DFT results

Crystal & Space group & Theory & Result \\
\hline
Ba$_{2}$BiIrO$_{6}$ & #148 & DFT (r2SCAN) & unit-cell volume (hexagonal axes, 30 atoms) 458.4 Å³ \\
C$_{4}$S$_{6}$ & #14 & rVV10 & unit-cell volume 381.9 Å³; number of formula units Z 2 \\
In2Al2AsBi3 & R3m & DFT (r2SCAN) & unit-cell volume (hexagonal axes) 785.4 Å³; number of formula units Z 3 \\
La$_{2}$Y$_{2}$Lu$_{2}$O$_{9}$ & #156 & MACE-MPA-0 (machine-learned potential) & unit-cell volume 215.4 Å³; number of formula units Z 1 \\
Lu$_{2}$GaSi & #38 & DFT (r2SCAN) & unit-cell volume (8 atoms) 167.3 Å³ \\
LiH$_{2}$PO$_{4}$ (lithium dihydrogen phosphate) & #43 & hybrid DFT (HSE06) & unit-cell volume (Z = 8) 732.2 Å³; volume per atom 11.44 Å³ \\
Fe$_{5}$Co$_{4}$Pt & #123 & SevenNet-l3i5 (machine-learned potential) & unit-cell volume 111.5 Å³; number of atoms in the cell 10; volume per atom 11.15 Å³ \\
YAg$_{2}$Si$_{2}$ & #139 & DFT (r2SCAN) & unit-cell volume (10 atoms) 183.7 Å³ \\